r2SCAN with HSE06 band edges run on Cu2SiSeS2 (space group Imm2), point defect Vac(Se) (remark: further charges may be stable) finished: unpaired-electron count n_unp at a net charge of -1 = 1, unpaired-electron count n_unp at a net charge of -2 = 0.00
optB88-vdW run on TaMoS2Se2 (space group Pmc21), 2D slab, 1-layer finished: calculated band gap = 0.00 eV
r2SCAN run on Ce2AgO2S2 (space group P-3m1) finished: average QTAIM charge of Ag = 0.40 e, average QTAIM charge of Ce = 2.14 e, average QTAIM charge of O = -1.29 e, average QTAIM charge of S = -1.05 e
r2SCAN run on BaCu4Si2 (space group Cmmm) finished: principal component of the electric field gradient at the barium site = -5.48 ×10²¹ V/m², barium electric field gradient (EFG) asymmetry parameter = 0.28, modulus of the barium nuclear quadrupole coupling e²Qq/h = 31.3 MHz, max. NQR freq. (Ba) = 15.8 MHz, principal component of the electric field gradient at the silicon site = 2.52 ×10²¹ V/m², silicon electric field gradient (EFG) asymmetry parameter = 0.46
r2SCAN run on ScPo (01-15) surface (space group R-3m) finished: electron work function = 2.99 eV
r2SCAN run on AlTa3N4 (space group Pm-3m) finished: free-carrier plasma energy without interband screening = 8.96 eV, lowest bulk plasmon energy = 16.00 eV, Q_LSP (−ε′/ε″) at 633 nm = 5.1, solar absorptance of an opaque sample = 10 %, daylight transmittance of a 10 nm film = 37 %, average imaginary part of the interband relative permittivity (800–2500 nm) = 36
r2SCAN+rVV10 run on GdInI (space group P-3m1) finished: indium 5p band centre (filled states only, valence band top at zero) = -2.61 eV, 5p orbital population per I atom (occupied states) = 5.2, iodine 5p band centre (filled states only, valence band top at zero) = -4.12 eV
r2SCAN+rVV10 run on Ti4Fe2As3 (010) surface (space group Amm2), film 11.1 angstroms in thickness (remark: doubtful) finished: electron work function = 3.91 eV
r2SCAN run on MgCu9Sb2 (space group R-3m), 121Sb nuclear gamma resonance (NGR) spectrum finished: Sb isomer shift relative to InSb = -1.86 mm/s, Mössbauer quadrupole coupling of antimony = -1.59 mm/s, principal component of the electric field gradient at the antimony site = 3.63 ×10²¹ V/m², antimony electric field gradient (EFG) asymmetry parameter = 0.00
r2SCAN run on La2TaPt4Ge3 (space group P-4m2) finished: D(EF) = 0.70 per eV per atom
r2SCAN run on In4Ge (space group C2/m) finished: elastic stiffness constant C44 = 5.4 GPa, elastic stiffness constant C55 = 5.8 GPa, elastic stiffness constant C66 = 8.2 GPa, elastic stiffness constant C15 = -0.1 GPa, elastic stiffness constant C25 = 0.4 GPa, elastic stiffness constant C35 = -0.2 GPa
r2SCAN+rVV10 run on SeS (space group P212121) finished: elastic stiffness constant C44 = 10.9 GPa, elastic stiffness constant C55 = 9.7 GPa, elastic stiffness constant C66 = 7.3 GPa
r2SCAN run on Sr2Pt3In5 (space group Cmc21) finished: elastic stiffness constant C11 = 117 GPa, elastic stiffness constant C12 = 67.5 GPa, elastic stiffness constant C13 = 63.8 GPa, elastic stiffness constant C22 = 118 GPa, elastic stiffness constant C23 = 55.2 GPa, elastic stiffness constant C33 = 95.2 GPa
r2SCAN+rVV10 run on AlB2-type YSi2(10-10)/monoclinic TiS3(001) stack (remark: this method failed a lab check: work of separation) finished: W_sep = 0.33 J m-2
r2SCAN run on Ba2Cu(PO4)2 (space group C2/m), evaluated at temperature T = 300 K finished: lattice thermal conductivity = 2.9 W/mK, isotopically pure lattice thermal conductivity = 2.9 W/mK, polycrystalline lattice thermal conductivity (100 nm grain size) = 2.1 W/mK, lattice heat diffusivity = 1.6 mm²/s, isochoric heat capacity per unit volume = 1.81 MJ/(m³ K), heat-capacity-weighted relative anharmonic linewidth (% of phonon frequency) = 2.6
r2SCAN run on Ca5Ga4Al (space group P4/mmm) finished: D(EF) = 0.43 per eV per atom
r2SCAN run on Ti3NbRh4 (space group Pmma) finished: CIE 1976 lightness = 78, a* coordinate in CIELAB color space = 3, CIELAB b* (+ yellow, − blue) = 3, colour coordinate C* (CIELAB) = 4
r2SCAN run on Mg6Sn2Ge (space group Immm), (001) surface, ending in Mg2Sn over Mg2Ge finished: scalar surface stress ½ Tr f (positive if tensile) = 0.4 N/m
r2SCAN+rVV10 run on Mo2VSe2Te4 (space group P3m1), under biaxial strain of +2% in the (0001) plane finished: total magnetic moment per atom = 0.13 μ_B/atom
r2SCAN+rVV10 run on C6H4Cl2MnN2 (space group P21/c) finished: elastic stiffness constant C11 = 30.4 GPa, elastic stiffness constant C12 = 3.2 GPa, elastic stiffness constant C13 = 5.6 GPa, elastic stiffness constant C22 = 15.0 GPa, elastic stiffness constant C23 = 5.2 GPa, elastic stiffness constant C33 = 22.0 GPa
r2SCAN+rVV10 run on La8Sb4Te3 (space group C2/m) finished: unscreened plasma frequency = 2.45 eV, vF,rms = 3.76 ×10⁵ m/s, product of electrical resistivity ρ and carrier mean free path λ = 35.1 ×10⁻¹⁶ Ω m², lowest plasma frequency ωp = 2.32 eV, ħω_p (max) = 2.57 eV, best-axis ρλ = 32.9 ×10⁻¹⁶ Ω m²
r2SCAN+rVV10 run on RbYHgI6 (space group P312) finished: iodine 5p band centre (filled states only, valence band top at zero) = -1.23 eV
r2SCAN run on MgAu4Zn2In (space group R-3m) finished: avg. Bader vol. (Mg) = 5.4 Å^3, avg. Bader vol. (Au) = 22.8 Å^3, avg. Bader vol. (Zn) = 12.6 Å^3, avg. Bader vol. (In) = 16.0 Å^3
r2SCAN+rVV10 run on CrAsSe4 (space group C2/m) finished: magnetization = 0.20 T, degree of spin polarisation at the Fermi energy = 20 %